Calculated properties

Crystal	Symmetry	Functional	Result
sphalerite-type cadmium(II) telluride	-	MS0	cell volume (Z = 4) 278.6 Å³
CaBe<sub>3</sub>O<sub>4</sub>	Ama2	r2SCAN	cell volume (Z = 4) 307.8 Å³
Si<sub>2</sub>O<sub>3</sub>Cl<sub>2</sub>	P321	optB86b-vdW	cell volume 160.7 Å³; number of atoms in the cell 7; volume per atom 22.95 Å³
Zn<sub>2</sub>SSe	I-42d	PBEsol	cell volume 331.4 Å³; number of formula units Z 4; volume per atom 20.72 Å³
KPb<sub>2</sub>Br<sub>5</sub>	I4/mcm	PBEsol	cell volume 1006 Å³; number of formula units Z 4; volume per atom 31.44 Å³
Sc2Tc3Al	P63/mmc	r2SCAN	cell volume 201.6 Å³; number of formula units Z 2
CsFeTiO<sub>4</sub>	F-43m	r²SCAN+U	cell volume (Z = 4) 605.4 Å³
InGaWO<sub>6</sub>	P-31c	PET-OMat-S+D3(BJ) (machine-learned potential)	cell volume 210.8 Å³; number of formula units Z 2
carbon dioxide	P4<sub>2</sub>/mnm	r2SCAN	cell volume (6 atoms) 54.52 Å³; volume per atom 9.086 Å³
GaAlSe<sub>3</sub>	R-3c	PET-MAD-S 1.6 (machine-learned potential)	cell volume (hexagonal axes) 666.3 Å³; number of atoms in the cell 30; volume per atom 22.21 Å³
TaNbO<sub>4</sub>	P2<sub>1</sub>/c	r2SCAN	cell volume 141.4 Å³; number of formula units Z 2
ordered Sn<sub>0.25</sub>Si<sub>0.5</sub>Ge<sub>0.25</sub>Se<sub>2</sub>	P2	PBEsol	cell volume 357.1 Å³; number of atoms in the cell 12; volume per atom 29.76 Å³